DFT results

Compound & Symmetry & System & Functional & Remark & Result \\
\hline
Mn$_{2}$CuAu$_{6}$ & P4$_{2}$/mnm, #136 & - & r2SCAN & - & shortest Cu–Au distance 2.68 Å; shortest Mn–Au distance 2.77 Å \\
LaLuO3/SrHfO3 on SrHfO3(001) & - & - & a dielectric-dependent hybrid with spin–orbit coupling & this method failed a lab check: barrier for electrons & conduction band step from LaLuO$_{3}$ to SrHfO$_{3}$ -1.009 eV \\
Sc$_{2}$Cr$_{4}$Ga$_{3}$N$_{3}$ & C2/c, #15 & - & r2SCAN & - & formation enthalpy -0.8 eV per atom \\
GaAlF6 & R-3 & V on Ga's site & r²SCAN with HSE06 band edges & - & no. of unpaired e⁻ (charge +2) 0.00; no. of unpaired e⁻ (charge +1) 1; no. of unpaired e⁻ (charge 0) 2; no. of unpaired e⁻ (charge -1) 3 \\